Within DFT (r2SCAN), Zr3O3N2 (space group Cm, No. 8) is found to have a bulk modulus of 184 GPa. Within DFT (r2SCAN), La2Rh5Si2 (space group P4/mmm) is found to have a bulk modulus of 130 GPa.